Computed values

crystal, space group, method, remark, result
Hf2ZrNbSe8, "P-3m1, No. 164", PBE+D3(BJ), -, unit-cell volume (Z = 1) 279.3 Å³; volume per atom 23.27 Å³
AgBi3O6, "P2/m, No. 10", MS-B86bl, -, volume of the conventional unit cell 157.2 Å³; number of formula units Z 1
BaEuIrZn6, "P3m1, No. 156", HISS, -, volume of the unit cell (Z = 1) 190.5 Å³
LiFeCl3, Amm2, r²SCAN+rVV10, -, conventional cell volume 788.0 Å³; number of formula units Z 8
Sc15Ga5Sn4, "Cmcm, No. 63", r²SCAN, -, volume of the conventional unit cell (96 atoms) 2123 Å³
HfTi2PdNi3P4, "Pm, No. 6", MS-B86bl, -, unit cell volume 155.5 Å³; number of atoms in the cell 11
K2LuScS4, "P2/c, No. 13", HSE, -, unit-cell volume (Z = 2) 383.7 Å³; volume per atom 23.98 Å³
NaHg3, "Pm-3m, No. 221", AM05, "doubtful: the pseudopotential, basis or grid may have caused an error", unit-cell volume 80.48 Å³; number of atoms in the cell 4; volume per atom 20.12 Å³
Ag4Ge2Te5S, "Cm, No. 8", vdW-DF2, -, volume of the conventional unit cell 811.7 Å³; number of formula units Z 2; volume per atom 33.82 Å³
titanium nitride bromide, "R-3m, No. 166", SCAN+rVV10, -, volume of the conventional unit cell (hexagonal axes) 290.3 Å³; number of formula units Z 6
EuCd2I6, "R-3m, No. 166", r²SCAN+rVV10, -, "volume of the conventional unit cell (hexagonal axes, 27 atoms) 1034 Å³"
Pb7SnSe8, "Fm-3m, No. 225", PET-OMat-S (machine-learned potential), -, volume of the conventional unit cell (Z = 4) 1905 Å³; volume per atom 29.77 Å³
SrAgZnSi2, I-4m2, r²SCAN, -, conventional cell volume 195.6 Å³; number of formula units Z 2; volume per atom 19.56 Å³
Sr2P, "Pnnm, No. 58", GGA-PBEsol, -, volume of the conventional unit cell 226.0 Å³; number of atoms in the cell 6; volume per atom 37.67 Å³
TiHfCN, "P4/mmm, No. 123", LDA, -, cell volume V (4 atoms) 42.15 Å³
TiMoN2, "P-6m2, No. 187", r²SCAN, -, unit cell volume (4 atoms) 39.32 Å³
TiMoAgCu2, "I4mm, No. 107", LAK, -, cell volume (Z = 2) 153.3 Å³
CsBiF4, "P4/mmm, No. 123", AM05, -, unit cell volume (Z = 1) 113.8 Å³
K2Cr8O17, "C2/m, No. 12", PBE+U, -, unit cell volume (54 atoms) 704.2 Å³; volume per atom 13.04 Å³
CdZnAsI, "P3m1, No. 156", PBE+D3(BJ), -, conventional cell volume 116.8 Å³; number of formula units Z 1
LiH4WNS4, "I-4, No. 82", rVV10, -, unit cell volume 372.8 Å³; number of formula units Z 2
phosphorus trifluoride, "Ama2, No. 40", rVV10, -, unit cell volume (16 atoms) 267.4 Å³
cadmium sulfide, "P6_3mc, No. 186", GGA-PBEsol, -, volume of the conventional unit cell 396.9 Å³; number of formula units Z 8
barium azide, "P2_1/m, No. 11", PET-OMat-S (machine-learned potential), -, cell volume 237.4 Å³; number of atoms in the cell 14; volume per atom 16.96 Å³